DFT results

AuSbO4 [I-4, No. 82] by r2SCAN meta-GGA -> electron effective mass m* 0.49 m0
BiKRb2Br6 [P21/c, No. 14] by r2SCAN+rVV10 -> electron effective mass m* 1.70 m0
BaLi2CsBr5 [P4/mmm, No. 123] by r2SCAN+rVV10 -> electron effective mass m* 0.71 m0
CsNdO2 [P63/mmc] by r2SCAN meta-GGA -> electron effective mass m* 0.52 m0
CrSbS4 [C2/m, No. 12] by r2SCAN+rVV10 -> electron effective mass m* 1.50 m0
Mg3N2 [P-3m1] by optB88-vdW -> electron effective mass m* 0.17 m0
HfGeMoO6 [P42nm] by r2SCAN+U -> electron effective mass m* 6.80 m0
LiFr2SbBr6 [Fm-3m, No. 225] by r2SCAN+rVV10 -> electron effective mass m* 0.52 m0
IrRbPoO6 [P312, No. 149] by r2SCAN meta-GGA -> electron effective mass m* 1.90 m0
YScSi2O7 [C2] by r2SCAN meta-GGA -> electron effective mass m* 2.20 m0
CuYSe2 [P-421m, No. 113] by r2SCAN meta-GGA -> electron effective mass m* 0.38 m0
HoNaRb2F6 [I4/m, No. 87] by r2SCAN meta-GGA -> electron effective mass m* 0.51 m0
C11H12Br2N2Pd [P-1, No. 2] by r2SCAN+rVV10 -> electron effective mass m* 8.10 m0
InCdNaBr6 [P312, No. 149] by r2SCAN+rVV10 -> electron effective mass m* 0.41 m0
Cd2Cs2SeS2 [C2/m, No. 12] by r2SCAN+rVV10 -> electron effective mass m* 0.29 m0
Lu5KSe8 [C2/m, No. 12] by r2SCAN+rVV10 -> electron effective mass m* 0.49 m0
HfP2O6F2 [P-3m1, No. 164] by DFT-LDA -> electron effective mass m* 0.92 m0
Nb2Sn2O7 [C2/m, No. 12] by r2SCAN meta-GGA (remark: doubtful) -> electron effective mass m* 1.24 m0
In3AlP3As [P3m1] by r2SCAN meta-GGA -> electron effective mass m* 0.10 m0
Ti2BaO5 [C2, No. 5] by r2SCAN meta-GGA -> electron effective mass m* 1.20 m0
AgYFr2I6 [Fm-3m, No. 225] by r2SCAN+rVV10 -> electron effective mass m* 0.42 m0
IrRbCs2O6 [Fm-3m, No. 225] by r2SCAN meta-GGA -> electron effective mass m* 1.50 m0
SiH3Br [Cmc21, No. 36] by HSEsol -> electron effective mass m* 0.64 m0
PmLa2Rb3Se6 [C2/m, No. 12] by r2SCAN+rVV10 -> electron effective mass m* 0.61 m0
C18H14N4S3 [C2/c, No. 15] by r2SCAN+rVV10 -> electron effective mass m* 11.00 m0
CrMnMg30O32 [P4/mmm, No. 123] by r2SCAN+U -> electron effective mass m* 31.00 m0
ordered Hf0.5Ti0.5O2 [P4/nmm, No. 129], on the lattice of HfZrO4 by DFT (PBEsol) -> electron effective mass m* 1.29 m0
CsLiN2H4 [P6222, No. 180] by r2SCAN meta-GGA -> electron effective mass m* 0.48 m0
CsRbSr2Cl6 [Cmmm] by DFT (PBEsol) -> electron effective mass m* 0.42 m0
InCdLiO3 [P21/m, No. 11] by r2SCAN meta-GGA -> electron effective mass m* 0.30 m0
GeSi2O6 [C222, No. 21], +1.6% biaxial strain in the (001) plane, other dimensions held by mBJ -> electron effective mass m* 0.64 m0
RhCoKCl6 [C2, No. 5] by r2SCAN+U+rVV10 -> electron effective mass m* 7.20 m0